DFT-HSE06 run on cubic Au-Cu-Zn-Al compound AuCuZnAl (space group F4̄3m) finished: unit cell volume = 233.5 Å³, number of formula units Z = 4
DFT-r2SCAN run on cubic Mg-Ca compound Mg₃Ca (space group Fm3̄m) finished: unit cell volume (Z = 4) = 415.7 Å³